Calculations on Co$_{3}$Ni$_{5}$B$_{8}$ [No. 8] with DFT-PBEsol yield a cell volume V of 247.8 Å³ and a number of formula units Z of 2.
With DFT-r2SCAN, we obtain for MoIrPt [No. 107] a cell volume V (6 atoms) of 89.62 Å³.
With optPBE-vdW, we obtain for BaInP [No. 194] a cell volume V of 184.7 Å³ and a number of formula units Z of 2.
Calculations on Mg [No. 225] with PBEsol+D3(BJ) yield a cell volume V of 85.82 Å³ and a number of atoms in the cell of 4.
Calculations on BaAuP [No. 194] with r2SCAN+rVV10 yield a cell volume V (6 atoms) of 152.1 Å³.
With r2SCANh, we obtain for BeScAlS4 [P21/c] a cell volume V (Z = 4) of 554.7 Å³ and a volume per atom of 19.81 Å³.
Calculations on VZn [No. 11] with optPBE-vdW yield a cell volume V of 55.48 Å³, a number of atoms in the cell of 4 and a volume per atom of 13.87 Å³.
Calculations on TiW3 [P4/mmm] with r2SCAN+rVV10 yield a cell volume V (4 atoms) of 63.22 Å³ and a volume per atom of 15.80 Å³.
With DFT-r2SCAN, we obtain for face-centered cubic Ir a cell volume V (4 atoms) of 56.85 Å³.
Calculations on CrFe$_{6}$Ge [No. 200] with DFT-r2SCAN yield a cell volume V of 98.80 Å³ and a number of atoms in the cell of 8.
With r2SCAN+D4, we obtain for LiTa$_{2}$S$_{6}$ [No. 162] a cell volume V of 180.1 Å³ and a number of formula units Z of 1.
With DFT-r2SCAN, we obtain for Sr3Al [Pnma] a cell volume V (16 atoms) of 699.5 Å³.
With r2SCAN+rVV10, we obtain for Cs2InSbCl6 [Fm-3m] a cell volume V (40 atoms) of 1354 Å³.
Calculations on alpha-Sn [No. 227] with DFT-PBEsol yield a cell volume V (8 atoms) of 279.2 Å³ and a volume per atom of 34.90 Å³.
Calculations on Co$_{5}$MoSi$_{4}$ [No. 123] with MACE-MPA-0 (machine-learned potential) yield a cell volume V (10 atoms) of 109.2 Å³.
Calculations on Pt$_{4}$Au [No. 87] with DFT-r2SCAN yield a cell volume V (Z = 2) of 157.1 Å³.
With DFT-r2SCAN, we obtain for Ba$_{2}$Cu$_{2}$Ga [No. 71] a cell volume V (10 atoms) of 275.0 Å³.
With DFT (LDA), we obtain for PtS$_{2}$ [No. 164] a cell volume V (3 atoms) of 49.42 Å³ and a volume per atom of 16.47 Å³.
Calculations on delafossite LaCuO2 [R-3m] with CHGNet 0.3.0 (machine-learned potential) yield a cell volume V (hexagonal axes) of 219.0 Å³ and a number of atoms in the cell of 12.
With DFT-HSE06, we obtain for In$_{8}$Se$_{3}$S [No. 8] a cell volume V (24 atoms) of 637.0 Å³.
Calculations on ScAlO3 [R3c] with rigid-ion Morse (force field) yield a cell volume V (hexagonal axes) of 301.2 Å³ and a number of atoms in the cell of 30.
With DFT-r2SCAN, we obtain for orthorhombic Mn2B [Fddd] a cell volume V of 439.7 Å³ and a number of formula units Z of 16.
Calculations on Pd$_{6}$AgAu [No. 12] with DFT-r2SCAN yield a cell volume V of 248.3 Å³ and a number of formula units Z of 2.
Calculations on BAl$_{2}$P$_{3}$ [No. 119] with PET-MAD-S 1.6 (machine-learned potential) yield a cell volume V (12 atoms) of 209.1 Å³.